{"compound": "SrTaO₃", "space_group": "Pnma", "method": "DFT-r2SCAN", "vibrational entropy at 50 K [J/(mol K)]": 10.0, "vibrational entropy at 100 K [J/(mol K)]": 35.0, "vibrational entropy at 200 K [J/(mol K)]": 82.0, "vibrational entropy at 298 K [J/(mol K)]": 119.0, "vibrational entropy at 600 K [J/(mol K)]": 196.5, "vibrational entropy at 1000 K [J/(mol K)]": 257.5}
{"compound": "Zr2Rh2In", "space_group": "P4/mbm", "method": "DFT-r2SCAN", "E above hull [meV per atom]": 7, "cohesive energy [eV/atom]": 5.72, "electronic density of states at the Fermi level N(E_F) [per eV per atom]": 0.59, "band-structure Sommerfeld coefficient γ_band [mJ/(mol K²)]": 6.95, "crystallographic density D_x [g/cm³]": 8.95}
{"compound": "ZnO", "space_group": "R3m", "method": "DFT-r2SCAN", "vibrational entropy at 50 K [J/(mol K)]": 3.6, "vibrational entropy at 100 K [J/(mol K)]": 12.4, "vibrational entropy at 200 K [J/(mol K)]": 29.6, "vibrational entropy at 298 K [J/(mol K)]": 44.2, "vibrational entropy at 600 K [J/(mol K)]": 74.8, "vibrational entropy at 1000 K [J/(mol K)]": 99.4, "observed": "ZnO (hexagonal, P63mc): standard entropy 44 J/(mol K)"}
{"compound": "FeNiZn₄CdAg", "space_group": "Pmmm", "system": "1:1 superlattice", "method": "PBEsol+DMFT", "linear specific heat coefficient γ [mJ/(mol K²)]": 55.176}
{"compound": "Ba₁₀SrCa₆", "space_group": "C2/m", "method": "DFT-r2SCAN", "E above hull [meV per atom]": 51, "cohesive energy [eV/atom]": 2.00, "electronic density of states at the Fermi level N(E_F) [per eV per atom]": 0.98, "band-structure Sommerfeld coefficient γ_band [mJ/(mol K²)]": 39.3, "crystallographic density D_x [g/cm³]": 2.84}
{"compound": "CuSi", "space_group": "Pnma", "method": "DFT-r2SCAN", "E above hull [meV per atom]": 127, "cohesive energy [eV/atom]": 4.21, "electronic density of states at the Fermi level N(E_F) [per eV per atom]": 0.13, "band-structure Sommerfeld coefficient γ_band [mJ/(mol K²)]": 0.62, "crystallographic density D_x [g/cm³]": 5.62}
{"compound": "InGa₇O₁₂", "space_group": "P1̄", "method": "DFT-r2SCAN", "C_v(50 K) [J/(mol K)]": 44, "C_v(100 K) [J/(mol K)]": 140, "C_v(200 K) [J/(mol K)]": 286, "C_v(298 K) [J/(mol K)]": 368, "C_v(600 K) [J/(mol K)]": 458, "C_v(1000 K) [J/(mol K)]": 484}
{"compound": "Pd₅B", "space_group": "Cm", "method": "DFT-r2SCAN", "E above hull [meV per atom]": 78, "cohesive energy [eV/atom]": 4.60, "electronic density of states at the Fermi level N(E_F) [per eV per atom]": 0.56, "band-structure Sommerfeld coefficient γ_band [mJ/(mol K²)]": 7.92, "crystallographic density D_x [g/cm³]": 10.97}
{"compound": "MnPd9Cu2", "space_group": "P4/mmm", "method": "DFT-r2SCAN", "E above hull [meV per atom]": 11, "cohesive energy [eV/atom]": 4.16, "electronic density of states at the Fermi level N(E_F) [per eV per atom]": 0.85, "band-structure Sommerfeld coefficient γ_band [mJ/(mol K²)]": 24.0, "crystallographic density D_x [g/cm³]": 10.97}
{"compound": "CdSr2RhO5", "space_group": "Immm", "system": "-2.25% biaxial strain in the (001) plane", "method": "PBEsol+DMFT", "linear specific heat coefficient γ [mJ/(mol K²)]": 4.932}
{"compound": "BiGe₅Te₄", "space_group": "I4/mmm", "method": "r2SCAN+rVV10", "E above hull [meV per atom]": 160, "cohesive energy [eV/atom]": 3.24, "electronic density of states at the Fermi level N(E_F) [per eV per atom]": 0.23, "band-structure Sommerfeld coefficient γ_band [mJ/(mol K²)]": 5.5, "crystallographic density D_x [g/cm³]": 6.90, "ΔE_f with SOC [eV/atom]": 0.060}
{"compound": "TiNb₁₂In₃", "space_group": "Pmmm", "method": "DFT-r2SCAN", "E above hull [meV per atom]": 18, "cohesive energy [eV/atom]": 5.63, "electronic density of states at the Fermi level N(E_F) [per eV per atom]": 1.22, "band-structure Sommerfeld coefficient γ_band [mJ/(mol K²)]": 45.8, "crystallographic density D_x [g/cm³]": 8.45}
{"compound": "Co2AuSn4", "space_group": "R-3m", "method": "DFT-r2SCAN", "E above hull [meV per atom]": 48, "cohesive energy [eV/atom]": 3.70, "electronic density of states at the Fermi level N(E_F) [per eV per atom]": 0.47, "band-structure Sommerfeld coefficient γ_band [mJ/(mol K²)]": 7.77, "crystallographic density D_x [g/cm³]": 9.70, "ΔE_f with SOC [eV/atom]": 0.004}
{"compound": "H-type La₂Si₂O₇", "space_group": "P1̄", "method": "DFT-r2SCAN", "C_v(50 K) [J/(mol K)]": 33, "C_v(100 K) [J/(mol K)]": 85, "C_v(200 K) [J/(mol K)]": 152, "C_v(298 K) [J/(mol K)]": 191, "C_v(600 K) [J/(mol K)]": 244, "C_v(1000 K) [J/(mol K)]": 262}
{"compound": "Hf₄FeP", "space_group": "P4/mcc", "method": "DFT-r2SCAN", "E above hull [meV per atom]": 120, "cohesive energy [eV/atom]": 6.10, "electronic density of states at the Fermi level N(E_F) [per eV per atom]": 0.69, "band-structure Sommerfeld coefficient γ_band [mJ/(mol K²)]": 9.72, "crystallographic density D_x [g/cm³]": 12.28, "ΔE_f with SOC [eV/atom]": -0.521}
{"compound": "SrCuO4", "space_group": "P-1", "system": "(001) surface, 12.2 Å film", "method": "PBEsol+DMFT", "linear specific heat coefficient γ [mJ/(mol K²)]": 6.006}
{"compound": "MnAu4", "space_group": "I4/mmm", "method": "DFT-r2SCAN", "E above hull [meV per atom]": 54, "cohesive energy [eV/atom]": 3.53, "electronic density of states at the Fermi level N(E_F) [per eV per atom]": 0.33, "band-structure Sommerfeld coefficient γ_band [mJ/(mol K²)]": 3.85, "crystallographic density D_x [g/cm³]": 16.34, "ΔE_f with SOC [eV/atom]": -0.148, "observed": "MnAu4 (ordered tetragonal, I4/m): density 16.7 g/cm³"}
{"compound": "Ca₂MgAsP", "space_group": "Cmc2₁", "method": "DFT-r2SCAN", "C_v(50 K) [J/(mol K)]": 26.5, "C_v(100 K) [J/(mol K)]": 70.5, "C_v(200 K) [J/(mol K)]": 105.0, "C_v(298 K) [J/(mol K)]": 115.0, "C_v(600 K) [J/(mol K)]": 122.0, "C_v(1000 K) [J/(mol K)]": 124.0}
{"compound": "KPrO₂", "space_group": "R3̄m", "method": "DFT-r2SCAN", "vibrational entropy at 50 K [J/(mol K)]": 9.2, "vibrational entropy at 100 K [J/(mol K)]": 32.4, "vibrational entropy at 200 K [J/(mol K)]": 76.8, "vibrational entropy at 298 K [J/(mol K)]": 110.0, "vibrational entropy at 600 K [J/(mol K)]": 175.6, "vibrational entropy at 1000 K [J/(mol K)]": 225.2}
{"compound": "Cs2Tl2Te2Se", "space_group": "C2/m", "method": "r2SCAN+rVV10", "E above hull [meV per atom]": 43, "cohesive energy [eV/atom]": 2.77, "electronic density of states at the Fermi level N(E_F) [per eV per atom]": 0.08, "band-structure Sommerfeld coefficient γ_band [mJ/(mol K²)]": 1.26, "crystallographic density D_x [g/cm³]": 5.63, "ΔE_f with SOC [eV/atom]": -0.764}
{"compound": "CoNi₅Pt₂", "space_group": "I4/mmm", "method": "DFT-r2SCAN", "E above hull [meV per atom]": 57, "cohesive energy [eV/atom]": 4.96, "electronic density of states at the Fermi level N(E_F) [per eV per atom]": 1.03, "band-structure Sommerfeld coefficient γ_band [mJ/(mol K²)]": 19.52, "crystallographic density D_x [g/cm³]": 12.92, "ΔE_f with SOC [eV/atom]": -0.036}
{"compound": "Bi₂NiSbO₈", "space_group": "Cmmm", "method": "r2SCAN+U", "E above hull [meV per atom]": 74, "electronic density of states at the Fermi level N(E_F) [per eV per atom]": 0.13, "band-structure Sommerfeld coefficient γ_band [mJ/(mol K²)]": 3.7, "crystallographic density D_x [g/cm³]": 7.87, "ΔE_f with SOC [eV/atom]": -1.156}
{"compound": "Zr2Rh3Zn", "space_group": "P-3m1", "method": "DFT-r2SCAN", "E above hull [meV per atom]": 42, "cohesive energy [eV/atom]": 5.68, "electronic density of states at the Fermi level N(E_F) [per eV per atom]": 0.68, "band-structure Sommerfeld coefficient γ_band [mJ/(mol K²)]": 9.60, "crystallographic density D_x [g/cm³]": 9.49}
{"compound": "Ba₂RhNbO₆", "space_group": "Fm3̄m", "method": "DFT-r2SCAN", "vibrational entropy at 50 K [J/(mol K)]": 14, "vibrational entropy at 100 K [J/(mol K)]": 54, "vibrational entropy at 200 K [J/(mol K)]": 142, "vibrational entropy at 298 K [J/(mol K)]": 215, "vibrational entropy at 600 K [J/(mol K)]": 369, "vibrational entropy at 1000 K [J/(mol K)]": 492}
{"compound": "Pt2GaCrO8", "space_group": "Cmmm", "method": "DFT-r2SCAN", "C_v(50 K) [J/(mol K)]": 20, "C_v(100 K) [J/(mol K)]": 72, "C_v(200 K) [J/(mol K)]": 160, "C_v(298 K) [J/(mol K)]": 212, "C_v(600 K) [J/(mol K)]": 271, "C_v(1000 K) [J/(mol K)]": 289}
{"compound": "SrY₂ZnO₅", "space_group": "P4/ncc", "method": "PET-MAD, harmonic, on a structure that the potential relaxed and DFT didn't", "edge ratio ν_high/ν_low of the lowest-lying vibrational band gap predicted by an ML potential (1 for a gapless spectrum)": 1.15, "zero-point vibrational energy (ZPVE) from a machine-learning interatomic potential [meV per atom]": 52.5, "MLIP vibrational entropy S_vib at 298 K [J/(mol K)]": 222.3}
{"compound": "TmNi₄Cd", "space_group": "F4̄3m", "method": "DFT-r2SCAN", "E above hull [meV per atom]": 0.0, "electronic density of states at the Fermi level N(E_F) [per eV per atom]": 0.66, "band-structure Sommerfeld coefficient γ_band [mJ/(mol K²)]": 9.30, "crystallographic density D_x [g/cm³]": 10.37}
{"compound": "KCeFeS₃", "space_group": "Cmcm", "method": "r2SCAN+rVV10", "E above hull [meV per atom]": 50, "cohesive energy [eV/atom]": 4.81, "electronic density of states at the Fermi level N(E_F) [per eV per atom]": 0.19, "band-structure Sommerfeld coefficient γ_band [mJ/(mol K²)]": 2.70, "crystallographic density D_x [g/cm³]": 3.66}
{"compound": "PtNiB₂", "space_group": "Pmn2₁", "method": "PBEsol+DMFT", "linear specific heat coefficient γ [mJ/(mol K²)]": 3.200}
{"compound": "W₂N₃", "space_group": "P3₁", "method": "DFT-r2SCAN", "E above hull [meV per atom]": 0.0, "cohesive energy [eV/atom]": 6.62, "electronic density of states at the Fermi level N(E_F) [per eV per atom]": 0.03, "band-structure Sommerfeld coefficient γ_band [mJ/(mol K²)]": 0.35, "crystallographic density D_x [g/cm³]": 12.51, "ΔE_f with SOC [eV/atom]": -0.535}
{"compound": "T′-La₂CuO₄", "space_group": "I4/mmm", "system": "applied [001]–[110] shear of +5.4%", "method": "PBEsol+DMFT", "linear specific heat coefficient γ [mJ/(mol K²)]": 2.639}
{"compound": "Ti₅NbC₃", "space_group": "C2/m", "system": "double counting: fixed, bands: r2scan, kelvin: 600", "method": "r2SCAN+DMFT at 600 K with a fixed double counting", "proportion of states on the magnetic ions at the poorer edge of the DMFT band gap, defined as 0 if the gap is absent or set by a broad band [%]": 0.00, "electronic heat capacity coefficient by DMFT [mJ/(mol K²)]": 15.48}